Calculated properties

| crystal | symmetry | functional | result |
|---|---|---|---|
| G-phase Ti₆Ni₇Al₁₆ | - | r2SCAN | shortest Ni–Al bond length 2.40 angstrom; shortest Ti–Al bond length 2.71 angstrom |
| Na2YScS4 | P2/m | r2SCAN | shortest Sc–S bond length 2.62 angstrom; shortest Y–S bond length 2.72 angstrom; shortest Na–S bond length 2.85 angstrom |
| Cs3Sn2Br9 | P-3m1 | r²SCAN+rVV10 | shortest Sn–Br bond length 2.64 angstrom; shortest Cs–Br bond length 3.83 angstrom |
| Ti₂Ni₅Ir | Pbam | r2SCAN | shortest Ti–Ni bond length 2.52 angstrom; first-neighbor distance r(Ni–Ni) 2.53 angstrom; shortest Ti–Ir bond length 2.57 angstrom |